{"formula": "Fr2HgPo2", "sg": "C2/m, no. 12", "xc": "r2SCAN+rVV10 shifted to the HSE06 gap", "refractive index at long wavelengths": 2.41, "electronic permittivity": 5.83, "refractive index at 589 nm": 2.90, "birefringence at long wavelengths": 0.683, "birefringence at 589 nm": 1.117, "onset of direct absorption at 1 per μm [eV]": 1.97}
{"formula": "LiSc2I6", "sg": "P-1, no. 2", "xc": "r2SCAN+rVV10 shifted to the HSE06 gap", "refractive index at long wavelengths": 2.35, "electronic permittivity": 5.54, "birefringence at long wavelengths": 0.571, "birefringence at 589 nm": 2.123, "onset of direct absorption at 1 per μm [eV]": 1.36, "computed onset above band gap [eV]": 0.28}
{"formula": "strontium yttrium oxide", "sg": "Fd-3m, no. 227", "xc": "r2SCAN shifted to the HSE06 gap", "refractive index at long wavelengths": 1.83, "electronic permittivity": 3.36, "refractive index at 589 nm": 1.86, "Abbe number": 40, "onset of direct absorption at 1 per μm [eV]": 5.57, "computed onset above band gap [eV]": 0.29}
{"formula": "KP3O8", "sg": "P-3, no. 147", "xc": "r2SCAN shifted to the HSE06 gap", "refractive index at long wavelengths": 1.59, "electronic permittivity": 2.52, "refractive index at 589 nm": 1.60, "birefringence at long wavelengths": 0.023, "birefringence at 589 nm": 0.025, "Abbe number": 86}
{"formula": "NaAg3HfSe4", "sg": "P-43m", "xc": "r2SCAN+rVV10 shifted to the HSE06 gap", "refractive index at long wavelengths": 2.34, "electronic permittivity": 5.50, "refractive index at 589 nm": 2.51, "onset of direct absorption at 1 per μm [eV]": 2.65, "computed onset above band gap [eV]": 0.51, "onset of direct absorption at 10 per μm [eV]": 3.78}
{"formula": "TlBeF3", "sg": "Pnma, no. 62", "xc": "r2SCAN shifted to the HSE06 gap", "refractive index at long wavelengths": 1.66, "electronic permittivity": 2.74, "refractive index at 589 nm": 1.68, "birefringence at long wavelengths": 0.052, "birefringence at 589 nm": 0.061, "Abbe number": 35}
{"formula": "SrHgAs2O7", "sg": "P-1, no. 2", "xc": "r2SCAN shifted to the HSE06 gap", "refractive index at long wavelengths": 1.85, "electronic permittivity": 3.43, "refractive index at 589 nm": 1.89, "birefringence at long wavelengths": 0.036, "birefringence at 589 nm": 0.039, "Abbe number": 32}
{"formula": "MnTc2O8", "sg": "C2/m, no. 12", "xc": "r2SCAN+rVV10 shifted to the HSE06 gap", "refractive index at long wavelengths": 2.29, "electronic permittivity": 5.25, "refractive index at 589 nm": 2.48, "birefringence at long wavelengths": 0.189, "birefringence at 589 nm": 0.398, "onset of direct absorption at 1 per μm [eV]": 2.58}
{"formula": "PbBiO2(NO3)", "sg": "Cm", "xc": "r2SCAN+rVV10 shifted to the HSE06 gap", "refractive index at long wavelengths": 2.11, "electronic permittivity": 4.46, "refractive index at 589 nm": 2.19, "birefringence at long wavelengths": 0.018, "birefringence at 589 nm": 0.033, "Abbe number": 20}
{"formula": "Pd4Te3Br4", "sg": "P-1, no. 2", "xc": "r2SCAN+rVV10 shifted to the HSE06 gap", "refractive index at long wavelengths": 3.20, "electronic permittivity": 10.3, "refractive index at 589 nm": 3.78, "birefringence at long wavelengths": 0.304, "birefringence at 589 nm": 0.279, "onset of direct absorption at 1 per μm [eV]": 1.54}
{"formula": "scandium(III) telluride", "sg": "C2/c, no. 15", "xc": "r2SCAN+rVV10 shifted to the HSE06 gap", "refractive index at long wavelengths": 3.41, "electronic permittivity": 11.6, "refractive index at 589 nm": 4.29, "birefringence at long wavelengths": 0.083, "birefringence at 589 nm": 0.883, "onset of direct absorption at 1 per μm [eV]": 1.39}
{"formula": "Cu6Br5Cl", "sg": "P3m1, no. 156", "xc": "r2SCAN+rVV10 shifted to the HSE06 gap", "refractive index at long wavelengths": 2.10, "electronic permittivity": 4.42, "refractive index at 589 nm": 2.18, "birefringence at long wavelengths": 0.057, "birefringence at 589 nm": 0.078, "onset of direct absorption at 1 per μm [eV]": 2.68}
{"formula": "Na3Nd(BO3)2", "sg": "P21/c", "xc": "r2SCAN shifted to the HSE06 gap", "refractive index at long wavelengths": 1.64, "electronic permittivity": 2.69, "refractive index at 589 nm": 1.66, "birefringence at long wavelengths": 0.021, "birefringence at 589 nm": 0.023, "Abbe number": 55}
{"formula": "Cs2CaI3Br", "sg": "Immm", "xc": "r2SCAN+rVV10 shifted to the HSE06 gap", "refractive index at long wavelengths": 1.77, "electronic permittivity": 3.13, "refractive index at 589 nm": 1.81, "birefringence at long wavelengths": 0.024, "birefringence at 589 nm": 0.028, "Abbe number": 27}
{"formula": "ScCrPoO6", "sg": "P-31c, no. 163", "xc": "r2SCAN shifted to the HSE06 gap", "refractive index at long wavelengths": 2.72, "electronic permittivity": 7.42, "refractive index at 589 nm": 3.88, "birefringence at long wavelengths": 0.742, "birefringence at 589 nm": 2.463, "onset of direct absorption at 1 per μm [eV]": 1.70}
{"formula": "EuSi6ON8", "sg": "Imm2", "xc": "r2SCAN shifted to the HSE06 gap", "refractive index at long wavelengths": 1.88, "electronic permittivity": 3.55, "refractive index at 589 nm": 1.91, "birefringence at long wavelengths": 0.015, "birefringence at 589 nm": 0.015, "Abbe number": 46}
{"formula": "Tc3Se4I", "sg": "P21/c", "xc": "r2SCAN+rVV10 shifted to the HSE06 gap", "refractive index at long wavelengths": 3.36, "electronic permittivity": 11.3, "refractive index at 589 nm": 4.04, "birefringence at long wavelengths": 0.205, "birefringence at 589 nm": 0.514, "onset of direct absorption at 1 per μm [eV]": 1.47}
{"formula": "InAlO3", "sg": "P6_3/mmc, no. 194", "xc": "r2SCAN shifted to the HSE06 gap", "refractive index at long wavelengths": 1.85, "electronic permittivity": 3.41, "refractive index at 589 nm": 1.87, "birefringence at long wavelengths": 0.043, "birefringence at 589 nm": 0.042, "Abbe number": 44}
{"formula": "Rb2KCrH6", "sg": "Fm-3m, no. 225", "xc": "r2SCAN shifted to the HSE06 gap", "refractive index at long wavelengths": 1.67, "electronic permittivity": 2.79, "refractive index at 589 nm": 1.70, "Abbe number": 33, "onset of direct absorption at 1 per μm [eV]": 5.32, "computed onset above band gap [eV]": 0.20}
{"formula": "Sn2Se3S", "sg": "Pmn2_1, no. 31", "xc": "r2SCAN+rVV10 shifted to the HSE06 gap", "refractive index at long wavelengths": 2.96, "electronic permittivity": 8.78, "refractive index at 589 nm": 3.52, "birefringence at long wavelengths": 0.073, "birefringence at 589 nm": 0.265, "onset of direct absorption at 1 per μm [eV]": 1.88}
{"formula": "Bi2MnSe4", "sg": "C2/m", "xc": "r2SCAN+rVV10 shifted to the HSE06 gap", "refractive index at long wavelengths": 3.57, "electronic permittivity": 12.8, "refractive index at 589 nm": 4.80, "birefringence at long wavelengths": 0.234, "birefringence at 589 nm": 0.221, "onset of direct absorption at 1 per μm [eV]": 1.85}
{"formula": "CrNb2O6", "sg": "C2/m, no. 12", "xc": "r2SCAN+U shifted to the HSE06 gap", "refractive index at long wavelengths": 2.26, "electronic permittivity": 5.12, "refractive index at 589 nm": 2.50, "birefringence at long wavelengths": 0.327, "birefringence at 589 nm": 0.676, "onset of direct absorption at 1 per μm [eV]": 2.40}
{"formula": "C30H18F4", "sg": "P-1", "xc": "r2SCAN+rVV10 shifted to the HSE06 gap", "refractive index at long wavelengths": 2.05, "electronic permittivity": 4.21, "refractive index at 589 nm": 2.68, "birefringence at long wavelengths": 0.753, "birefringence at 589 nm": 1.946, "onset of direct absorption at 1 per μm [eV]": 2.22}
{"formula": "CaCoTeO5", "sg": "C2/c, no. 15", "xc": "r2SCAN+U shifted to the HSE06 gap", "refractive index at long wavelengths": 1.90, "electronic permittivity": 3.60, "refractive index at 589 nm": 1.94, "birefringence at long wavelengths": 0.055, "birefringence at 589 nm": 0.061, "Abbe number": 25}
{"formula": "C2H11N9O8", "sg": "Cc", "xc": "r2SCAN+rVV10 shifted to the HSE06 gap", "refractive index at long wavelengths": 1.66, "electronic permittivity": 2.77, "refractive index at 589 nm": 1.69, "birefringence at long wavelengths": 0.247, "birefringence at 589 nm": 0.265, "Abbe number": 36}
{"formula": "NH4NbO(C2O4)2·4H2O", "sg": "P2_1/m, no. 11", "xc": "r2SCAN+rVV10 shifted to the HSE06 gap", "refractive index at long wavelengths": 1.66, "electronic permittivity": 2.75, "refractive index at 589 nm": 1.68, "birefringence at long wavelengths": 0.187, "birefringence at 589 nm": 0.200, "Abbe number": 44}
{"formula": "K7O2Br3", "sg": "I4/mmm, no. 139", "xc": "r2SCAN+rVV10 shifted to the HSE06 gap", "refractive index at long wavelengths": 1.62, "electronic permittivity": 2.64, "refractive index at 589 nm": 1.69, "birefringence at long wavelengths": 0.013, "birefringence at 589 nm": 0.004, "onset of direct absorption at 1 per μm [eV]": 2.35}
{"formula": "TbCuB5O10", "sg": "Ibam, no. 72", "xc": "r2SCAN shifted to the HSE06 gap", "refractive index at long wavelengths": 1.67, "electronic permittivity": 2.77, "refractive index at 589 nm": 1.68, "birefringence at long wavelengths": 0.108, "birefringence at 589 nm": 0.116, "Abbe number": 70}
{"formula": "Pd2RuF8", "sg": "C2/m, no. 12", "xc": "r2SCAN shifted to the HSE06 gap", "refractive index at long wavelengths": 2.00, "electronic permittivity": 3.99, "refractive index at 589 nm": 2.16, "birefringence at long wavelengths": 0.150, "birefringence at 589 nm": 0.277, "onset of direct absorption at 1 per μm [eV]": 2.84}
{"formula": "CoPtF6", "sg": "R-3, no. 148", "xc": "r2SCAN+U shifted to the HSE06 gap", "refractive index at long wavelengths": 1.80, "electronic permittivity": 3.26, "refractive index at 589 nm": 1.86, "birefringence at long wavelengths": 0.033, "birefringence at 589 nm": 0.046, "Abbe number": 17}
{"formula": "SrPuIrO6", "sg": "P-31c", "xc": "r2SCAN shifted to the HSE06 gap", "refractive index at long wavelengths": 2.55, "electronic permittivity": 6.50, "refractive index at 589 nm": 3.15, "birefringence at long wavelengths": 0.684, "birefringence at 589 nm": 1.318, "onset of direct absorption at 1 per μm [eV]": 1.47}
{"formula": "CuAlBrCl3", "sg": "P1, no. 1", "xc": "r2SCAN+rVV10 shifted to the HSE06 gap", "refractive index at long wavelengths": 1.77, "electronic permittivity": 3.12, "refractive index at 589 nm": 1.79, "birefringence at long wavelengths": 0.029, "birefringence at 589 nm": 0.032, "Abbe number": 42}